{"compound": "AlLa₅Te₄", "space_group": "I4/m, No. 87", "method": "r2SCAN+rVV10", "distance between the nearest lanthanum and aluminum atoms [Å]": 3.13, "distance between the nearest lanthanum and tellurium atoms [Å]": 3.23}
{"compound": "Cs₃HTe", "space_group": "Pm3̄m, No. 221", "method": "r2SCAN+rVV10", "distance between the nearest cesium and hydrogen atoms [Å]": 2.91, "distance between the nearest cesium and tellurium atoms [Å]": 4.11}
{"compound": "CaRhAl4Si2", "space_group": "P4/mmm", "method": "r2SCAN", "minimum Si–Si interatomic distance [Å]": 2.36, "distance between the nearest rhodium and aluminum atoms [Å]": 2.50, "distance between the nearest calcium and silicon atoms [Å]": 3.14}
{"compound": "Sn₃Co₃Li₄Sb₂O₁₆", "space_group": "Cm, No. 8", "method": "r2SCAN+U", "distance between the nearest lithium and oxygen atoms [Å]": 1.80, "distance between the nearest antimony and oxygen atoms [Å]": 1.93, "distance between the nearest tin and oxygen atoms [Å]": 1.97, "distance between the nearest cobalt and oxygen atoms [Å]": 2.00}
{"compound": "Tb₂LaNa₃S₆", "space_group": "C2/m, No. 12", "method": "r2SCAN", "distance between the nearest terbium and sulfur atoms [Å]": 2.77, "distance between the nearest lanthanum and sulfur atoms [Å]": 2.87, "distance between the nearest sodium and sulfur atoms [Å]": 2.88}
{"compound": "C₂H₆MnO₆P₂", "space_group": "P1̄, No. 2", "method": "r2SCAN+rVV10", "distance between the nearest hydrogen and oxygen atoms [Å]": 1.00, "distance between the nearest hydrogen and carbon atoms [Å]": 1.09, "distance between the nearest phosphorus and oxygen atoms [Å]": 1.50, "distance between the nearest manganese and oxygen atoms [Å]": 2.07}
{"compound": "AlZn", "space_group": "P4/nmm, No. 129", "method": "r2SCAN", "minimum Zn–Zn interatomic distance [Å]": 2.70, "distance between the nearest zinc and aluminum atoms [Å]": 2.76}
{"compound": "Rh₅V₃", "space_group": "Amm2, No. 38", "method": "r2SCAN", "distance between the nearest vanadium and rhodium atoms [Å]": 2.62, "minimum Rh–Rh interatomic distance [Å]": 2.63}
{"compound": "Rh₅MnMg₆", "space_group": "Cmmm, No. 65", "method": "r2SCAN", "distance between the nearest magnesium and rhodium atoms [Å]": 2.62, "distance between the nearest magnesium and manganese atoms [Å]": 2.76}
{"compound": "Sc₂Rb₂Sb₂S", "space_group": "I4/mmm, No. 139", "method": "r2SCAN+rVV10", "distance between the nearest scandium and sulfur atoms [Å]": 2.46, "distance between the nearest scandium and antimony atoms [Å]": 3.11, "distance between the nearest rubidium and sulfur atoms [Å]": 3.31}
{"compound": "Al2GeO4(OH)2", "space_group": "C2/c", "method": "r2SCAN", "distance between the nearest oxygen and hydrogen atoms [Å]": 0.96, "distance between the nearest germanium and oxygen atoms [Å]": 1.76, "distance between the nearest aluminum and oxygen atoms [Å]": 1.85}
{"compound": "AgRhCa₄", "space_group": "C2/c, No. 15", "method": "r2SCAN", "distance between the nearest calcium and rhodium atoms [Å]": 2.89, "distance between the nearest calcium and silver atoms [Å]": 3.11}
{"compound": "CuPrRaS₃", "space_group": "Cmcm, No. 63", "method": "r2SCAN+rVV10", "distance between the nearest copper and sulfur atoms [Å]": 2.34, "distance between the nearest praseodymium and sulfur atoms [Å]": 2.80, "distance between the nearest radium and sulfur atoms [Å]": 3.22}
{"compound": "Al₂Ni₉Nb", "space_group": "P4/mmm, No. 123", "method": "r2SCAN", "distance between the nearest nickel and aluminum atoms [Å]": 2.47, "minimum Ni–Ni interatomic distance [Å]": 2.49, "distance between the nearest niobium and nickel atoms [Å]": 2.53}
{"compound": "Mg2H3F", "space_group": "Cmcm", "method": "r2SCAN", "distance between the nearest magnesium and hydrogen atoms [Å]": 1.93, "distance between the nearest magnesium and fluorine atoms [Å]": 1.98}
{"compound": "La2AgSnSe5", "space_group": "Cmc21", "method": "r2SCAN+rVV10", "distance between the nearest silver and selenium atoms [Å]": 2.53, "distance between the nearest tin and selenium atoms [Å]": 2.71, "distance between the nearest lanthanum and selenium atoms [Å]": 3.06}